{"compound": "Ho1 N1", "space_group": "Fm-3m", "method": "MS2", "volume of the unit cell [Å³]": 112.5, "number of formula units Z": 4}
{"compound": "Co2 Ga3 Mn1", "space_group": "P4/mmm", "method": "PBEsol", "unit cell volume [Å³]": 71.30, "number of formula units Z": 1}
{"compound": "Ge2 O7 Sc2", "space_group": "Fd-3m", "method": "r2SCAN", "cell volume V [Å³]": 887.0, "number of formula units Z": 8}
{"compound": "PbCdSn2S4", "space_group": "C2/m", "method": "LDA", "cell volume V (16 atoms) [Å³]": 363.1, "volume per atom [Å³]": 22.69}
{"compound": "ZrPd2Cd", "space_group": "Fm-3m", "method": "MS2", "volume of the unit cell [Å³]": 277.8, "number of atoms in the cell": 16}
{"compound": "Bi2 Pt2 Sc1 Y1", "space_group": "P-4m2", "method": "r2SCAN", "unit-cell volume (Z = 1) [Å³]": 143.7}
{"compound": "LuCuSn", "space_group": "P63mc", "method": "PET-OMAD-S (machine-learned potential)", "volume of the unit cell [Å³]": 120.3, "number of atoms in the cell": 6}
{"compound": "cubic Laves phase SrIr2", "method": "PBEsol", "cell volume (Z = 8) [Å³]": 445.9}
{"compound": "Ag1 Mo3", "space_group": "P4/mmm", "method": "PBE", "volume of the conventional unit cell [Å³]": 65.34, "number of atoms in the cell": 4}
{"compound": "BaSr3", "space_group": "Fm-3m", "method": "r2SCAN", "cell volume [Å³]": 925.1, "number of formula units Z": 4}
{"compound": "Ba1 Li2 Sb2", "space_group": "I4/mmm", "method": "r2SCAN+rVV10", "cell volume [Å³]": 268.0, "number of atoms in the cell": 10, "volume per atom [Å³]": 26.80}
{"compound": "La3AgSnSe7", "space_group": "P63", "method": "r2SCAN+rVV10", "volume of the conventional unit cell [Å³]": 637.0, "number of atoms in the cell": 24, "volume per atom [Å³]": 26.54}
{"compound": "Cs1 Ga1 Ta13 Te4", "space_group": "Pmmm", "method": "r2SCAN", "unit cell volume [Å³]": 433.8, "number of atoms in the cell": 19}
{"compound": "As2 Cs4 Cu1 In1", "space_group": "C2/m", "method": "r2SCAN", "unit cell volume (16 atoms) [Å³]": 587.3}
{"compound": "3C-SiC", "space_group": "F-43m", "method": "optB88-vdW", "conventional cell volume (8 atoms) [Å³]": 85.97, "volume per atom [Å³]": 10.75}
{"compound": "Li1 Mn1 Pd14 S16", "space_group": "Cm", "method": "r2SCAN", "conventional cell volume [Å³]": 1116, "number of formula units Z": 2}